Computed values

formula  symmetry  theory  remark  result
monoclinic La2NbO5  No. 12  r2SCAN  -  volume of the conventional unit cell 1495 Å³; number of formula units Z 12
cubic HfCu3Se4  No. 215  PBEsol  -  unit cell volume 175.9 Å³; number of formula units Z 1
rhombohedral MgFe2PdO6  No. 146  HSE06  -  unit cell volume (hexagonal axes) 305.7 Å³; number of formula units Z 3; volume per atom 10.19 Å³
trigonal Mg2MnHgTe4  No. 156  WC  not the ground state  unit-cell volume 269.3 Å³; number of atoms in the cell 8; volume per atom 33.66 Å³
SrCaN4  C2  PBEsol  -  volume of the unit cell 163.8 Å³; number of formula units Z 2
NbN  Fm-3m  r²SCANh  -  cell volume V (Z = 4) 85.04 Å³
orthorhombic TiNbSiGe  No. 35  r2SCAN  -  unit-cell volume (8 atoms) 126.4 Å³
orthorhombic Y3GeSe2  No. 71  r²SCAN+rVV10  -  cell volume V 292.1 Å³; number of atoms in the cell 12; volume per atom 24.34 Å³
hexagonal LaAuSn  No. 194  r²SCAN+rVV10  -  volume of the conventional unit cell 159.2 Å³; number of atoms in the cell 6
tetragonal NaAgCdSnO4  No. 82  r2SCAN  -  volume of the conventional unit cell (16 atoms) 256.9 Å³; volume per atom 16.06 Å³
tetragonal CaCu2InS4  No. 121  vdW-DF-cx  -  cell volume 313.0 Å³; number of atoms in the cell 16
rhombohedral ordered Mg0.5Hg0.5O  No. 166  WC  -  unit cell volume (hexagonal axes, 12 atoms) 161.0 Å³
monoclinic Hf3ZrN  No. 8  r²SCAN+rVV10  -  cell volume V (20 atoms) 372.8 Å³
orthorhombic Co5Al3  No. 65  PBEsol  -  cell volume 177.1 Å³; number of formula units Z 2
orthorhombic Nb3W6Ta2Mo  No. 71  HSE06  -  unit cell volume (24 atoms) 394.9 Å³
cubic tripotassium tetrathiovanadate  No. 217  PBE  -  cell volume V 464.0 Å³; number of formula units Z 2
cubic InZrN2  No. 227  MACE-MPA-0 (machine-learned potential)  -  unit cell volume 825.3 Å³; number of formula units Z 16
monoclinic BaSr2MgTe4  No. 10  MACE-MPA-0 (machine-learned potential)  -  cell volume V 294.2 Å³; number of formula units Z 1
Li3As  P6/mmm  LDA  -  unit cell volume (4 atoms) 83.31 Å³; volume per atom 20.83 Å³
monoclinic U3O6F  No. 12  r2SCAN  -  unit cell volume (Z = 2) 244.6 Å³
monoclinic WCu5  No. 12  PBEsol  -  cell volume 146.3 Å³; number of formula units Z 2
Li2SiSe3  Cmc21  HSE06  -  cell volume 550.9 Å³; number of formula units Z 4
hexagonal CaRhAl  No. 189  LDA  -  unit cell volume 162.6 Å³; number of formula units Z 3; volume per atom 18.06 Å³
beta-moly disilicide  No. 180  PBE  -  volume of the unit cell 122.0 Å³; number of formula units Z 3